{"formula": "monoclinic ordered Hf0.5Ti0.5O2", "sg": "No. 12", "xc": "r2SCAN", "computed minimum direct energy gap [eV]": 3.829}